First-principles data

Hf3IrMn2 (P4/mmm, No. 123) by r²SCAN => formation energy -0.4 eV per atom
Hg6S5Te (R3) by PET-OMat-S (machine-learned potential) => formation energy -0.1 eV per atom
C16H24B2P2 (P-1, No. 2) by r2SCAN+rVV10 => formation energy -0.1 eV per atom
Al2Ta5W (P-4m2, No. 115) by HSE06 => formation energy -0.1 eV per atom
GeNi6Sc2 (C2/m, No. 12) by r²SCAN => formation energy -0.5 eV per atom
AsHgO3 (P-31m, No. 162) by r2SCAN+rVV10 => formation energy -1.1 eV per atom
HfO2Ti3Zr2 (Imm2, No. 44) by vdW-DF2 => formation energy -1.5 eV per atom
Ag2LaZn (C2/c, No. 15) by HSE06 (remark: doubtful: it includes the strain energy of another functional's geometry) => formation energy -0.3 eV per atom
CaAu2Ga3 (P6/mmm) by optB88-vdW (remark: doubtful: it includes the strain energy of another functional's geometry) => formation energy -0.4 eV per atom
BBiO4Sr (C2/m, No. 12) by r²SCAN => formation energy -2.4 eV per atom
C4TiV4 (I4/m, No. 87) by LDA (remark: doubtful: it includes the strain energy of another functional's geometry) => formation energy -0.6 eV per atom
YBiO3 (P3m1), 1 + 1 superlattice by BLYP => formation energy -2.5 eV per atom
C12H13NO8 (P-1, No. 2) by r2SCAN+rVV10 => formation energy -0.6 eV per atom
B2F2O3Pb (P31m, No. 157) by r²SCAN => formation energy -2.6 eV per atom
Cu2FeSn4 (I4/mmm, No. 139) by PBEsol => formation energy 0.2 eV per atom
CaMn3O24Sr7Ti5 (Cm, No. 8) by r2SCAN+U => formation energy -3.1 eV per atom
GeHg3Se4 (C2, No. 5) by SevenNet-l3i5+D3(BJ) (machine-learned potential) => formation energy -0.1 eV per atom
BaCrHfO6 (P-1, No. 2) by r²SCAN => formation energy -2.9 eV per atom
B19 CdMg by PBEsol => formation energy -0.1 eV per atom [experiment: formation enthalpy -16.3 kJ/mol for CdMg, or -0.0846 eV/atom (B19)]
Cu2Ti3Zn (P2/m, No. 10) by r²SCAN => formation energy -0.1 eV per atom
GePb3Sn2 (P3m1, No. 156) by HSE06 => formation energy 0.2 eV per atom
Zn3Fe2O7 (Cmc21) by r2SCAN+U => formation energy -1.4 eV per atom
NiO9P3 (P-1, No. 2) by r2SCAN+U => formation energy -2.0 eV per atom
GaPdSrZn (R3m, No. 160) by r²SCAN => formation energy -0.6 eV per atom